First-principles data

| Crystal | Space group | Functional | Calculated energy gap [eV] |
|---|---|---|---|
| Sr$_{2}$Pt$_{2}$Al$_{3}$ | C2/m | r2SCAN | 0.00 |
| MgZnK$_{2}$F$_{6}$ | Fm$\bar{3}$m | DD-PBE0 | 11.76 |